First-principles data

Task: estimate the r2SCAN+rVV10 result for hexagonal PaHBr$_{2}$ in P6$_{3}$/mmc.
Answer: saturation magnetization 0.25 T and spin polarization at the Fermi level 100 %

Task: estimate the r²SCAN result for rhombohedral chromium manganese cobalt germanide CrMn$_{4}$Co$_{10}$Ge$_{5}$ in R$\bar{3}$m.
Answer: saturation magnetization 1.22 T and spin polarization at the Fermi level 82 %

Q: What does r²SCAN give for RbMn4S8 in R-3m?
A: The saturation magnetization is 0.18 T and the spin polarization at the Fermi level is -44 %.

Task: estimate the r²SCAN result for rhombohedral europium rhenium sulfide Eu$_{2}$Re$_{6}$S$_{11}$ in R$\bar{3}$c.
Answer: saturation magnetization 0.44 T

Task: estimate the r2SCAN+U result for cubic radium manganese uranium oxide Ra$_{2}$MnUO$_{6}$ in Fm$\bar{3}$m.
Answer: saturation magnetization 0.37 T

Task: estimate the r²SCAN result for Ba3BiO6 in R-3.
Answer: saturation magnetization 0.063 T and spin polarization at the Fermi level -100 %

Task: estimate the r2SCAN+U result for trigonal potassium manganese chromium fluoride KMnCrF$_{6}$ in P$\bar{3}$1c.
Answer: saturation magnetization 0.65 T

Q: What does r2SCAN+U give for orthorhombic half-doped lanthanum strontium manganite in Imm2?
A: The saturation magnetization is 0.71 T and the spin polarization at the Fermi level is 100 %.

Q: What does r²SCAN give for Fe2Co2NiIrAl2 in P-4m2?
A: The saturation magnetization is 1.25 T and the spin polarization at the Fermi level is -20 %.

Task: estimate the r²SCAN result for tetragonal V-Ni-In compound VNi$_{15}$In$_{4}$ in P4/mmm.
Answer: saturation magnetization 0.13 T and spin polarization at the Fermi level -62 %

Task: estimate the r²SCAN result for V2FePt2 in C2/m.
Answer: saturation magnetization 0.076 T and spin polarization at the Fermi level 36 %

Q: What does r²SCAN give for tetragonal Mn-Ni-In compound MnNi$_{12}$In$_{3}$ in P4/mmm?
A: The saturation magnetization is 0.50 T and the spin polarization at the Fermi level is -41 %.

Task: estimate the r2SCAN+rVV10 result for rhombohedral Ta$_{2}$VSe$_{2}$S$_{4}$ in R3m.
Answer: saturation magnetization 0.15 T and spin polarization at the Fermi level -47 %

Task: estimate the r2SCAN+rVV10 result for SrCuVTe3 in P21/m.
Answer: saturation magnetization 0.15 T and spin polarization at the Fermi level 75 %

Task: estimate the r2SCAN+U result for triclinic nickel ultraphosphate in P$\bar{1}$.
Answer: saturation magnetization 0.12 T

Q: What does r²SCAN give for monoclinic mercury plutonium oxide HgPuO$_{4}$ in P2$_{1}$/c?
A: The saturation magnetization is 0.23 T.

Task: estimate the r2SCAN+U result for Sr2YCu2CoO7 in Fmmm.
Answer: saturation magnetization 0.28 T

Task: estimate the r²SCAN result for monoclinic iron cobalt arsenide Fe$_{3}$CoAs$_{8}$ in P2/m.
Answer: saturation magnetization 0.035 T and spin polarization at the Fermi level 7 %

Q: What does r²SCAN give for cubic Mg$_{3}$GeN in Pm$\bar{3}$m?
A: The saturation magnetization is 0.034 T and the spin polarization at the Fermi level is 22 %.

Q: What does r2SCAN+rVV10 give for Rb3Ce3HfS8 in R-3m?
A: The saturation magnetization is 0.026 T.

Q: What does r²SCAN give for tetragonal Co-Pt compound CoPt$_{4}$ in I4/mmm?
A: The saturation magnetization is 0.54 T and the spin polarization at the Fermi level is -38 %.

Q: What does r2SCAN+rVV10 give for Li2CaPuCl8 in P-1?
A: The saturation magnetization is 0.15 T.

Q: What does r2SCAN+U give for monoclinic strontium vanadium oxide SrV$_{4}$O$_{8}$ in C2/m?
A: The saturation magnetization is 0.39 T.

Task: estimate the r2SCAN+rVV10 result for rhombohedral Ba-Pd-Au compound Ba$_{8}$PdAu$_{3}$ in R$\bar{3}$m.
Answer: saturation magnetization 0.025 T and spin polarization at the Fermi level 6 %